Calculated properties

GaCa6Si2 [Immm, no. 71] by r2SCAN meta-GGA -> volume 28.9 Å^3/atom
NiSmGe [Pnma, no. 62] by r2SCAN meta-GGA -> unscreened Drude plasma frequency ħω_p 3.22 eV, minimum principal-axis bare plasma energy ħω_p,min 2.89 eV, first (lowest) plasmon energy 15.33 eV, αs (opaque sample) 51 %, luminous transmittance of a 10 nm thick film 33 %, hyperbolic bandwidth 0.00 eV
Nb2Ba2O7 [C2/m, no. 12], at 8 gigapascals by HSE06 hybrid DFT -> min. optical phonon freq. at Γ (imag. as negative) -85.98 cm-1
Al4ZnAg3Ba2 [P-4m2, no. 115] by HSE06 hybrid DFT -> density of electronic states g(E) within roughly 0.4 eV on either side of the Fermi level 0.529 states/eV per atom